{"formula": "Ruddlesden-Popper SrLa2Al2O7", "sg": "I4/mmm", "case": "Y on Sr's site, in the growth that favours it most", "xc": "r²SCAN with HSE06 band edges", "remark": "further charges may be stable", "formation energy with Fermi level in mid gap [eV]": -0.78}
{"formula": "norsethite barium magnesium carbonate", "sg": "R-3c", "case": "native Mg interstitial, in the growth that favours it most", "xc": "r²SCAN with HSE06 band edges", "remark": "further charges may be stable", "formation energy with Fermi level in mid gap [eV]": 4.17}
{"formula": "silicon(IV) selenide (SiSe₂)", "sg": "P2₁/c", "case": "substitutional N impurity at the Se site, site 4e at 0.49 0.19 0.73, in the growth that favours it most", "xc": "r²SCAN+rVV10 with HSE06 band edges", "remark": "further charges may be stable", "formation energy with Fermi level in mid gap [eV]": 1.66}
{"formula": "Al₅C₃N", "sg": "P6₃mc", "case": "substitutional Tb impurity at the Al site, site 2a at 0 0 0.19, in the growth that favours it most", "xc": "r²SCAN with HSE06 band edges", "formation energy with Fermi level in mid gap [eV]": 1.18}
{"formula": "BeZn₄S₅", "sg": "I-4m2", "case": "interstitial H atom, in the growth that favours it most", "xc": "r²SCAN with HSE06 band edges", "formation energy with Fermi level in mid gap [eV]": 2.37}
{"formula": "Hg₂GeO₄", "sg": "Fddd", "case": "native Ge interstitial, in equilibrium with the phases into which the crystal would decompose", "xc": "r²SCAN+rVV10 with HSE06 band edges", "remark": "further charges may be stable", "formation energy with Fermi level in mid gap [eV]": 3.19}
{"formula": "Ga₃ZnON₃", "sg": "P1", "case": "substitutional Li impurity at the Zn site, site 1a at 0.16 0.82 0.25, in equilibrium with the phases into which the crystal would decompose", "xc": "r²SCAN with HSE06 band edges", "remark": "further charges may be stable", "formation energy with Fermi level in mid gap [eV]": 1.81}
{"formula": "α-platinum(IV) oxide", "sg": "P6₃mc", "case": "substitutional vanadium impurity at the Pt site, in equilibrium with the phases into which the crystal would decompose", "xc": "r²SCAN+rVV10 with HSE06 band edges", "formation energy with Fermi level in mid gap [eV]": 1.59}
{"formula": "rock salt lead(II) telluride", "case": "Pb vacancy, in the growth that favours it most", "xc": "r²SCAN+rVV10 with HSE06 band edges", "remark": "further charges may be stable", "formation energy with Fermi level in mid gap [eV]": 0.04}
{"formula": "Mg5ZnO6", "sg": "C2/m", "case": "Zn on Mg's site, site 4g at 0 0.33 0, in the growth that favours it most", "xc": "r²SCAN with HSE06 band edges", "formation energy with Fermi level in mid gap [eV]": 0.28}
{"formula": "Ag₂VO₆As", "sg": "P-1", "case": "substitutional F impurity at the O site, site 2i at 0.17 1.0 0.26, in the growth that favours it most", "xc": "r²SCAN with HSE06 band edges", "formation energy with Fermi level in mid gap [eV]": 0.82}
{"formula": "BaSi₇P₁₀", "sg": "P1", "case": "substitutional O impurity at the P site, site 1a at 0.54 0.17 0.91, in the growth that favours it most", "xc": "r²SCAN with HSE06 band edges", "formation energy with Fermi level in mid gap [eV]": 0.54}
{"formula": "Ga₂₇As₂₆N", "sg": "P1", "case": "Ga vacancy, site 1a at 0.52 0.04 0.84, in the growth that favours it most", "xc": "r²SCAN with HSE06 band edges", "formation energy with Fermi level in mid gap [eV]": 3.30}
{"formula": "platinum monosulfide (PtS)", "sg": "P4₂/m", "case": "native S interstitial, in the growth that favours it most", "xc": "r²SCAN with HSE06 band edges", "formation energy with Fermi level in mid gap [eV]": 3.85}
{"formula": "C₉H₅CrNO₄", "sg": "P2₁/c", "case": "substitutional F impurity at the O site, site 4e at 0.45 0.62 0.05, in equilibrium with the phases into which the crystal would decompose", "xc": "r²SCAN+rVV10 with HSE06 band edges", "remark": "further charges may be stable", "formation energy with Fermi level in mid gap [eV]": 1.62}
{"formula": "SnPtTe", "sg": "Pca2₁", "case": "substitutional Se impurity at the Te site, in the growth that favours it most", "xc": "r²SCAN with HSE06 band edges", "formation energy with Fermi level in mid gap [eV]": 0.17}
{"formula": "3R-RhCuO₂", "case": "substitutional Co impurity at the Rh site, in the growth that favours it most", "xc": "r²SCAN with HSE06 band edges", "formation energy with Fermi level in mid gap [eV]": 0.18}
{"formula": "tungsten disulphide (WS₂)", "sg": "P-6m2", "case": "substitutional Ta impurity at the W site, site 1a at 0 0 0, in the growth that favours it most", "xc": "r²SCAN+rVV10 with HSE06 band edges", "remark": "further charges may be stable", "formation energy with Fermi level in mid gap [eV]": -0.51}
{"formula": "Cd3(AsO4)2", "sg": "P21/c", "case": "Cl on O's site, site 4e at 0.12 0.56 0.11, in the growth that favours it most", "xc": "r²SCAN with HSE06 band edges", "formation energy with Fermi level in mid gap [eV]": 0.75}
{"formula": "spinel MgY₂S₄", "case": "substitutional Ni impurity at the Mg site, in the growth that favours it most", "xc": "r²SCAN with HSE06 band edges", "formation energy with Fermi level in mid gap [eV]": 1.00}
{"formula": "Cu2ZnSiSe2S2", "sg": "C2", "case": "Li on Zn's site, in the growth that favours it most", "xc": "r²SCAN with HSE06 band edges", "formation energy with Fermi level in mid gap [eV]": -0.22}
{"formula": "CaSi(BO3)2", "sg": "R-3", "case": "La on Ca's site, in the growth that favours it most", "xc": "r²SCAN with HSE06 band edges", "formation energy with Fermi level in mid gap [eV]": 0.20}
{"formula": "ZnHgSe₂", "sg": "I-42d", "case": "substitutional Nd impurity at the Hg site, in the growth that favours it most", "xc": "r²SCAN+rVV10 with HSE06 band edges", "formation energy with Fermi level in mid gap [eV]": 1.06}
{"formula": "Zn5Se4S", "sg": "R3m", "case": "N on S's site, in the growth that favours it most", "xc": "r²SCAN with HSE06 band edges", "formation energy with Fermi level in mid gap [eV]": 1.69}
{"formula": "Ag₁₀Si₃S₁₁", "sg": "P-1", "case": "substitutional Al impurity at the Si site, site 2i at 0.19 0.18 0.06, in the growth that favours it most", "xc": "r²SCAN with HSE06 band edges", "formation energy with Fermi level in mid gap [eV]": 0.16}
{"formula": "CaB₄S₇", "sg": "Pmn2₁", "case": "substitutional Cl impurity at the S site, site 4b at 0.12 0.33 0.47, in the growth that favours it most", "xc": "r²SCAN with HSE06 band edges", "formation energy with Fermi level in mid gap [eV]": 1.81}
{"formula": "Sr2RhSbO6", "sg": "P21/c", "case": "Sr on Rh's site, in the growth that favours it most", "xc": "r²SCAN with HSE06 band edges", "remark": "further charges may be stable", "formation energy with Fermi level in mid gap [eV]": 1.51}
{"formula": "Rb₄Th₂P₆Se₁₈", "sg": "P-1", "case": "P vacancy, site 2i at 0.22 0.09 0.85, in the growth that favours it most", "xc": "r²SCAN+rVV10 with HSE06 band edges", "remark": "further charges may be stable", "formation energy with Fermi level in mid gap [eV]": 1.14}
{"formula": "Al4SiO8", "sg": "C2/m", "case": "Cl on O's site, site 4i at 0.36 0 0.54, in the growth that favours it most", "xc": "r²SCAN with HSE06 band edges", "formation energy with Fermi level in mid gap [eV]": 2.02}
{"formula": "Cd2GeSiAs4", "sg": "I-4", "case": "Cd vacancy, site 2c at 0 0.5 0.25, in the growth that favours it most", "xc": "r²SCAN+rVV10 with HSE06 band edges", "formation energy with Fermi level in mid gap [eV]": 1.28}
{"formula": "Ga₂Ag₂TeS₃", "sg": "C2", "case": "substitutional Si impurity at the Ga site, in the growth that favours it most", "xc": "r²SCAN with HSE06 band edges", "formation energy with Fermi level in mid gap [eV]": 0.54}
{"formula": "Ba₃AlB₃O₉", "sg": "R-3", "case": "substitutional Si impurity at the Al site, site 3b at 0 0 0.5, in the growth that favours it most", "xc": "r²SCAN with HSE06 band edges", "formation energy with Fermi level in mid gap [eV]": 1.02}